| crystal | space group | theory | remark | result |
|---|---|---|---|---|
| K3CoO3Br | P6_3/m, no. 176 | r2SCAN+U+rVV10 | the magnetic order is undecided | largest atom-resolved magnetic moment 0.98 μ_B; magnetization 0.07 T; energy gain of the FM state over the most stable alternative spin configuration 0.0 meV per magnetic atom |
| K3CuF5 | P-1 | DFT-r2SCAN | - | largest atom-resolved magnetic moment 0.80 μ_B |